Simulation summary

r2SCAN with HSE06 band edges run on Ba2HfO4 in #139, Sm substituting for Ba (Sm_Ba), at the chemical potential limit most favorable to the defect (remark: further charges may be stable) finished: formation energy with Fermi level at valence band top (charge +1) = -2.85 eV, formation energy with Fermi level at valence band top (charge 0) = 1.92 eV
r2SCAN with HSE06 band edges run on LiAlSi2O6 in #15, antisite Al on the Li sublattice (Al_Li), at the chemical potential limit most favorable to the defect finished: formation energy with Fermi level at valence band top (charge +2) = -6.14 eV, formation energy with Fermi level at valence band top (charge +1) = -0.78 eV, formation energy with Fermi level at valence band top (charge 0) = 4.85 eV, formation energy with Fermi level at valence band top (charge -1) = 11.87 eV, formation energy with Fermi level at valence band top (charge -2) = 17.64 eV, formation energy with Fermi level at valence band top (charge -3) = 25.25 eV
r2SCAN with HSE06 band edges run on silver metagermanate in #19, missing Ge atom (v_Ge), chemical potentials set by the host's decomposition products finished: formation energy with Fermi level at valence band top (charge +1) = 2.99 eV, formation energy with Fermi level at valence band top (charge -1) = 4.10 eV, formation energy with Fermi level at valence band top (charge -2) = 5.85 eV, formation energy with Fermi level at valence band top (charge -3) = 6.72 eV
r2SCAN with HSE06 band edges run on Sr2ZnN2 in #139, antisite Sr on the Zn sublattice (Sr_Zn), at the chemical potential limit most favorable to the defect finished: formation energy with Fermi level at valence band top (charge +1) = 1.74 eV, formation energy with Fermi level at valence band top (charge 0) = 2.29 eV, formation energy with Fermi level at valence band top (charge -1) = 4.12 eV, formation energy with Fermi level at valence band top (charge -2) = 6.39 eV